- Bi2Ge3O9 [P63/m, hexagonal], Co-on-Ge substitution: r²SCAN, against HSE06's band edges defect's donor level, below the conduction-band bottom 4.12 eV
- Cu2MgSiTe4 [I-42m, tetragonal], H interstitial defect: r²SCAN+rVV10, against HSE06's band edges defect's donor level, below the conduction-band bottom 1.10 eV, defect's acceptor level, above the valence-band top 0.47 eV, defect's deepest level, from the nearer band edge 0.47 eV, formation energy of interstitial H⁺ at the valence-band top 1.36 eV
- WSe2 [P63/mmc], interstitial Zn: r²SCAN+rVV10, against HSE06's band edges (remark: relaxed again to a volume 9% larger than its try's) defect's donor level, below the conduction-band bottom 0.71 eV, defect's deepest level, from the nearer band edge 0.71 eV
- CuHgBeAlTe4 [I-4, tetragonal], H interstitial defect: r²SCAN+rVV10, against HSE06's band edges defect's donor level, below the conduction-band bottom 1.40 eV, defect's acceptor level, above the valence-band top 0.35 eV, defect's deepest level, from the nearer band edge 0.35 eV, formation energy of interstitial H⁺ at the valence-band top 1.41 eV
- MgB9N [R-3m, rhombohedral], P-on-N substitution: r²SCAN, against HSE06's band edges defect's donor level, below the conduction-band bottom 2.19 eV, defect's deepest level, from the nearer band edge 0.18 eV, peak of the defect's emission 1.67 eV, defect's classical barrier to capture 1.36 eV
- CuGaTeSe [I212121], Fe on Cu's site: r²SCAN+rVV10, against HSE06's band edges defect's donor level, below the conduction-band bottom 0.58 eV, defect's deepest level, from the nearer band edge 0.58 eV, peak of the defect's emission 0.56 eV, defect's classical barrier to capture 0.91 eV
- La3Sb5O12 [I-43m, cubic], Hg-on-Sb substitution: r²SCAN, against HSE06's band edges defect's donor level, below the conduction-band bottom 3.25 eV, defect's acceptor level, above the valence-band top 1.06 eV, defect's deepest level, from the nearer band edge 1.06 eV
- Mg2C [Fm-3m, cubic], H interstitial defect: r²SCAN, against HSE06's band edges defect's donor level, below the conduction-band bottom 0.04 eV, defect's deepest level, from the nearer band edge 0.04 eV, defect's acceptor level, above the valence-band top 1.36 eV, formation energy of interstitial H⁺ at the valence-band top -0.01 eV
- pre-perovskite PbTiO3 [I4/m], Lu on Ti's site: r²SCAN, against HSE06's band edges defect's donor level, below the conduction-band bottom 2.62 eV, defect's acceptor level, above the valence-band top 0.91 eV, defect's deepest level, from the nearer band edge 0.91 eV
- ordered Bi2Se0.5S2.5 [C2/m, monoclinic], Cl interstitial defect: r²SCAN+rVV10, against HSE06's band edges defect's donor level, below the conduction-band bottom 0.06 eV, defect's acceptor level, above the valence-band top 0.93 eV, defect's deepest level, from the nearer band edge 0.06 eV